First-principles data

## CsMnF4·2H2O (space group C2/c, No. 15)
r2SCAN+U results
valence band effective density of states N_v at 300 K: 5.8e+20 per cm³
energy offset ΔE to the next same-spin valence band: 0.00 eV
energy separation between the spin-up and spin-down valence-band maxima: 1.65 eV